{"formula": "Y3P2Se", "sg": "I4/mmm", "xc": "r2SCAN", "interband ε2 (3 eV)": 7.2, "interband ε2 (5 eV)": 8.5}
{"formula": "Sc4Bi3Te", "sg": "#65", "case": "(201) surface, Sc4Bi3Te-terminated, with Sc4Bi3Te beneath", "xc": "r2SCAN+rVV10", "tensile surface stress averaged over directions [N/m]": 1.5}
{"formula": "CuMn2Ti3(PO4)6", "sg": "#1", "xc": "r2SCAN+U", "bulk over shear modulus": 2.82, "longitudinal sound speed [km/s]": 7.49, "transverse sound speed [km/s]": 3.68, "mean sound speed [km/s]": 4.13, "Debye temperature [K]": 532, "minimum lattice thermal conductivity [W/(m K)]": 1.5}
{"formula": "Fe6MnCo2", "sg": "R-3", "xc": "PBEsol+DMFT", "largest lasting moment of a d shell in the paramagnet [μB]": 2.373, "largest instantaneous moment of a d shell [μB]": 2.923}